[N12] PuSrO4 in R-3m, no. 166, neutral point defect Pu_Sr, 24-atom host supercell (remark: doubtful): electronic density of states near the Fermi level (within about 0.4 eV) = 0.716 states/eV per atom, spin polarisation in the vicinity of the Fermi level = 100 %